Simulation summary

According to r2SCAN+rVV10, Ag4BeCl6 (Cc) has a 4d-projected electron count per Ag site in the occupied bands of 9.9, an occupied Ag 4d band center relative to the valence band maximum of -2.11 eV, a 3p-projected electron count per Cl site in the occupied bands of 5.5 and an occupied Cl 3p band center relative to the valence band maximum of -2.95 eV.

At the r²SCAN level, La$_{3}$NiSiS$_{7}$ (P1) shows a 5d-projected electron count per La site in the occupied bands of 1.7, a 4f-projected electron count per La site in the occupied bands of 0.2, an occupied La 4f band center relative to the valence band maximum of -2.26 eV, a 3d-projected electron count per Ni site in the occupied bands of 8.7, an occupied Ni 3d band center relative to the valence band maximum of -1.81 eV and a 3p-projected electron count per Si site in the occupied bands of 2.1.

At the r²SCAN level, Pd$_{6}$SnAs (P4/mmm) shows a 4d-projected electron count per Pd site in the occupied bands of 9.3, a normalized first moment of the occupied Pd 4d projected density of states about E$_{F}$ of -3.05 eV, a 5s-projected electron count per Sn site in the occupied bands of 1.4, a normalized first moment of the occupied Sn 5s projected density of states about E$_{F}$ of -8.00 eV, a 5p-projected electron count per Sn site in the occupied bands of 2.4 and a normalized first moment of the occupied Sn 5p projected density of states about E$_{F}$ of -4.64 eV.

At the r2SCAN+rVV10 level, Ba2ScPd3Sb4 (P-4m2) shows a 5s-projected electron count per Sb site in the occupied bands of 1.7, a normalized first moment of the occupied Sb 5s projected density of states about E$_{F}$ of -9.43 eV, a 5p-projected electron count per Sb site in the occupied bands of 3.9 and a normalized first moment of the occupied Sb 5p projected density of states about E$_{F}$ of -2.83 eV.

At the r²SCAN level, AgZn3(CO3)4 (C2) shows a 2p-projected electron count per O site in the occupied bands of 4.9 and an occupied O 2p band center relative to the valence band maximum of -3.82 eV.

According to r²SCAN, Sr$_{3}$Ga$_{5}$ (Cmcm) has a 4s-projected electron count per Ga site in the occupied bands of 1.3, a normalized first moment of the occupied Ga 4s projected density of states about E$_{F}$ of -6.10 eV, a 4p-projected electron count per Ga site in the occupied bands of 2.5 and a normalized first moment of the occupied Ga 4p projected density of states about E$_{F}$ of -2.17 eV.

At the r²SCAN level, Ca$_{2}$Pd$_{2}$Al (C2/c) shows a 4d-projected electron count per Pd site in the occupied bands of 9.5, a normalized first moment of the occupied Pd 4d projected density of states about E$_{F}$ of -3.27 eV, a 3p-projected electron count per Al site in the occupied bands of 2.6 and a normalized first moment of the occupied Al 3p projected density of states about E$_{F}$ of -2.32 eV.

According to r²SCAN, Hf$_{3}$NiZn$_{2}$Al$_{3}$ (P$\bar{6}$2m) has a 3p-projected electron count per Al site in the occupied bands of 2.7 and a normalized first moment of the occupied Al 3p projected density of states about E$_{F}$ of -3.59 eV.

According to r2SCAN+rVV10, Sr$_{2}$C$_{2}$I (P$\bar{1}$) has a 2p-projected electron count per C site in the occupied bands of 3.4, a normalized first moment of the occupied C 2p projected density of states about E$_{F}$ of -4.72 eV, a 5p-projected electron count per I site in the occupied bands of 5.7 and a normalized first moment of the occupied I 5p projected density of states about E$_{F}$ of -5.47 eV.

According to r²SCAN, MnPd$_{2}$Ag (P4/mmm) has a 3d-projected electron count per Mn site in the occupied bands of 5.4, a normalized first moment of the occupied Mn 3d projected density of states about E$_{F}$ of -3.42 eV, a 4d-projected electron count per Pd site in the occupied bands of 9.5, a normalized first moment of the occupied Pd 4d projected density of states about E$_{F}$ of -2.88 eV, a 4d-projected electron count per Ag site in the occupied bands of 9.9 and a normalized first moment of the occupied Ag 4d projected density of states about E$_{F}$ of -4.52 eV.

According to r²SCAN, RhGa$_{5}$ (I4/mcm) has a 4d-projected electron count per Rh site in the occupied bands of 8.3, a normalized first moment of the occupied Rh 4d projected density of states about E$_{F}$ of -3.15 eV, a 4s-projected electron count per Ga site in the occupied bands of 1.1, a normalized first moment of the occupied Ga 4s projected density of states about E$_{F}$ of -6.17 eV, a 4p-projected electron count per Ga site in the occupied bands of 1.9 and a normalized first moment of the occupied Ga 4p projected density of states about E$_{F}$ of -3.99 eV.

At the r²SCAN level, La$_{2}$MnN$_{4}$ (Pnma) shows a 5d-projected electron count per La site in the occupied bands of 1.3, a normalized first moment of the occupied La 5d projected density of states about E$_{F}$ of -3.64 eV, a 4f-projected electron count per La site in the occupied bands of 0.2, a normalized first moment of the occupied La 4f projected density of states about E$_{F}$ of -2.60 eV, a 3d-projected electron count per Mn site in the occupied bands of 5.0 and a normalized first moment of the occupied Mn 3d projected density of states about E$_{F}$ of -4.73 eV.

At the r²SCAN level, Ni$_{7}$InP$_{2}$ (I4/mmm) shows a 3d-projected electron count per Ni site in the occupied bands of 8.9, a normalized first moment of the occupied Ni 3d projected density of states about E$_{F}$ of -2.19 eV, a 5s-projected electron count per In site in the occupied bands of 1.3, a normalized first moment of the occupied In 5s projected density of states about E$_{F}$ of -6.97 eV, a 5p-projected electron count per In site in the occupied bands of 2.6 and a normalized first moment of the occupied In 5p projected density of states about E$_{F}$ of -3.96 eV.

According to r²SCAN, Sr$_{2}$PdCu$_{3}$Sb$_{4}$ (P$\bar{4}$m2) has a 4d-projected electron count per Pd site in the occupied bands of 9.5, a normalized first moment of the occupied Pd 4d projected density of states about E$_{F}$ of -3.09 eV, a 3d-projected electron count per Cu site in the occupied bands of 9.8, a normalized first moment of the occupied Cu 3d projected density of states about E$_{F}$ of -3.28 eV, a 5s-projected electron count per Sb site in the occupied bands of 1.7 and a normalized first moment of the occupied Sb 5s projected density of states about E$_{F}$ of -9.64 eV.

According to r²SCAN, Ba$_{2}$CrTaS$_{6}$ (R$\bar{3}$m) has a 5p-projected electron count per Ba site in the occupied bands of 6.0, an occupied Ba 5p band center relative to the valence band maximum of -12.77 eV, a 3d-projected electron count per Cr site in the occupied bands of 4.7, an occupied Cr 3d band center relative to the valence band maximum of -2.50 eV, a 5d-projected electron count per Ta site in the occupied bands of 3.6 and a 3p-projected electron count per S site in the occupied bands of 4.9.

At the r²SCAN level, HfCuIn (P6$_{3}$mc) shows a 5d-projected electron count per Hf site in the occupied bands of 3.1, a normalized first moment of the occupied Hf 5d projected density of states about E$_{F}$ of -2.12 eV, a 3d-projected electron count per Cu site in the occupied bands of 9.6, a normalized first moment of the occupied Cu 3d projected density of states about E$_{F}$ of -3.46 eV, a 5s-projected electron count per In site in the occupied bands of 1.2 and a normalized first moment of the occupied In 5s projected density of states about E$_{F}$ of -6.31 eV.

At the r²SCAN level, Ba$_{3}$In$_{2}$Si$_{3}$ (Cmcm) shows a 3p-projected electron count per Si site in the occupied bands of 3.5 and a normalized first moment of the occupied Si 3p projected density of states about E$_{F}$ of -2.01 eV.

At the r2SCAN+U level, Ac$_{3}$CoO$_{6}$ (Cmc2$_{1}$) shows a 3d-projected electron count per Co site in the occupied bands of 6.8, an occupied Co 3d band center relative to the valence band maximum of -4.27 eV, a 6d-projected electron count per Ac site in the occupied bands of 1.1, an occupied Ac 6d band center relative to the valence band maximum of -2.27 eV, a 5f-projected electron count per Ac site in the occupied bands of 0.4 and an occupied Ac 5f band center relative to the valence band maximum of -1.71 eV.

According to r2SCAN+U, Ra$_{2}$CrNbO$_{6}$ (Fm$\bar{3}$m) has a 3d-projected electron count per Cr site in the occupied bands of 4.1, an occupied Cr 3d band center relative to the valence band maximum of -2.22 eV, a 4d-projected electron count per Nb site in the occupied bands of 2.7, an occupied Nb 4d band center relative to the valence band maximum of -3.72 eV, a 2p-projected electron count per O site in the occupied bands of 5.1 and an occupied O 2p band center relative to the valence band maximum of -2.38 eV.

According to r²SCAN, ordered Ta$_{0.5}$Nb$_{0.5}$B$_{2}$ (Immm) has a 5d-projected electron count per Ta site in the occupied bands of 3.9, a normalized first moment of the occupied Ta 5d projected density of states about E$_{F}$ of -4.95 eV, a 4d-projected electron count per Nb site in the occupied bands of 4.2, a normalized first moment of the occupied Nb 4d projected density of states about E$_{F}$ of -4.61 eV, a 2p-projected electron count per B site in the occupied bands of 2.5 and a normalized first moment of the occupied B 2p projected density of states about E$_{F}$ of -6.52 eV.

At the r²SCAN level, Cu2ZnGeSe4 (I-4) shows a 4p-projected electron count per Ge site in the occupied bands of 2.2, a 4p-projected electron count per Se site in the occupied bands of 4.7 and an occupied Se 4p band center relative to the valence band maximum of -3.83 eV.

According to r2SCAN+U+rVV10, Cs2CoAuI6 (Fmmm) has a 5p-projected electron count per Cs site in the occupied bands of 6.0, an occupied Cs 5p band center relative to the valence band maximum of -7.95 eV, a 3d-projected electron count per Co site in the occupied bands of 7.4, an occupied Co 3d band center relative to the valence band maximum of -3.98 eV, a 5d-projected electron count per Au site in the occupied bands of 9.5 and an occupied Au 5d band center relative to the valence band maximum of -3.75 eV.

According to r²SCAN, RhZn$_{5}$ (Immm) has a 4d-projected electron count per Rh site in the occupied bands of 8.8, a normalized first moment of the occupied Rh 4d projected density of states about E$_{F}$ of -2.57 eV, a 3d-projected electron count per Zn site in the occupied bands of 10 and a normalized first moment of the occupied Zn 3d projected density of states about E$_{F}$ of -7.88 eV.

At the r2SCAN+rVV10 level, Li$_{2}$CeThTe$_{4}$ (P2/m) shows a 5d-projected electron count per Ce site in the occupied bands of 1.9, a 4f-projected electron count per Ce site in the occupied bands of 1.3, a normalized first moment of the occupied Ce 4f projected density of states about E$_{F}$ of -0.86 eV, a 6d-projected electron count per Th site in the occupied bands of 2.6, a 5f-projected electron count per Th site in the occupied bands of 0.5 and a normalized first moment of the occupied Th 5f projected density of states about E$_{F}$ of -2.77 eV.

At the r²SCAN level, Tb$_{3}$Pt$_{2}$Ga$_{9}$ (Immm) shows a 5d-projected electron count per Tb site in the occupied bands of 2.2, a normalized first moment of the occupied Tb 5d projected density of states about E$_{F}$ of -2.66 eV, a 5d-projected electron count per Pt site in the occupied bands of 8.9, a normalized first moment of the occupied Pt 5d projected density of states about E$_{F}$ of -3.92 eV, a 4s-projected electron count per Ga site in the occupied bands of 1.0 and a normalized first moment of the occupied Ga 4s projected density of states about E$_{F}$ of -7.05 eV.

At the r2SCAN+U level, LiCr2AsO6 (R3) shows a 2p-projected electron count per O site in the occupied bands of 5.0 and an occupied O 2p band center relative to the valence band maximum of -3.62 eV.

According to r2SCAN+rVV10, C12H8Br2N4Ni (Fdd2) has a 1s-projected electron count per H site in the occupied bands of 0.7, an occupied H 1s band center relative to the valence band maximum of -6.67 eV, a 4p-projected electron count per Br site in the occupied bands of 5.6 and an occupied Br 4p band center relative to the valence band maximum of -1.86 eV.

According to r2SCAN+rVV10, C$_{18}$H$_{30}$CoN$_{8}$O$_{10}$ (P$\bar{1}$) has a 3d-projected electron count per Co site in the occupied bands of 7.2, an occupied Co 3d band center relative to the valence band maximum of -1.66 eV, a 2p-projected electron count per C site in the occupied bands of 2.4, an occupied C 2p band center relative to the valence band maximum of -5.93 eV, a 2p-projected electron count per O site in the occupied bands of 4.9 and an occupied O 2p band center relative to the valence band maximum of -4.67 eV.

According to r2SCAN+U, V4O3F9 (P1) has a 3d-projected electron count per V site in the occupied bands of 2.9, an occupied V 3d band center relative to the valence band maximum of -3.49 eV, a 2p-projected electron count per O site in the occupied bands of 4.6, an occupied O 2p band center relative to the valence band maximum of -3.90 eV, a 2p-projected electron count per F site in the occupied bands of 5.6 and an occupied F 2p band center relative to the valence band maximum of -4.93 eV.

According to r²SCAN, Zr$_{2}$Ni$_{2}$Ge (C2/c) has a 4d-projected electron count per Zr site in the occupied bands of 3.1, a normalized first moment of the occupied Zr 4d projected density of states about E$_{F}$ of -2.15 eV, a 3d-projected electron count per Ni site in the occupied bands of 8.8, a normalized first moment of the occupied Ni 3d projected density of states about E$_{F}$ of -2.37 eV, a 4s-projected electron count per Ge site in the occupied bands of 1.4 and a normalized first moment of the occupied Ge 4s projected density of states about E$_{F}$ of -9.54 eV.

According to r2SCAN+rVV10, cubic CsPbCl3 (Pm-3m) has a 5p-projected electron count per Cs site in the occupied bands of 6.0, an occupied Cs 5p band center relative to the valence band maximum of -8.39 eV, a 6s-projected electron count per Pb site in the occupied bands of 1.9, an occupied Pb 6s band center relative to the valence band maximum of -6.92 eV, a 6p-projected electron count per Pb site in the occupied bands of 1.3 and a 3p-projected electron count per Cl site in the occupied bands of 5.6.

At the r²SCAN level, Pd$_{2}$Pt$_{3}$Cu$_{4}$ (C2/m) shows a 4d-projected electron count per Pd site in the occupied bands of 9.4, a normalized first moment of the occupied Pd 4d projected density of states about E$_{F}$ of -2.77 eV, a 5d-projected electron count per Pt site in the occupied bands of 9.1, a normalized first moment of the occupied Pt 5d projected density of states about E$_{F}$ of -3.04 eV, a 3d-projected electron count per Cu site in the occupied bands of 9.7 and a normalized first moment of the occupied Cu 3d projected density of states about E$_{F}$ of -2.26 eV.